DFT results

crystal	space group	case	theory	remark	result
monoclinic Zr2W2C3	No. 12	-	r2SCAN meta-GGA	-	elastic constant C46 -18.5 GPa
ScNb13N	P4/mmm	-	r2SCAN meta-GGA	-	magnetic moment per atom 0.00 Bohr magnetons per atom
Bi3GaS6	Cmc21	S on Bi's site, site 8b at 0.19 0.4 0.07	r2SCAN+rVV10 with HSE06 band edges	further charges may be stable	zero-phonon line for electron capture in charge state +1 1.21 eV; classical ΔE_b for nonradiative electron capture at charge +1 0.00 eV
monoclinic ZrO2	P21/c	C on O's site	HSE06 hybrid DFT	the host may rearrange around C_O(+4)	total spin moment for q = +4 0 Bohr magnetons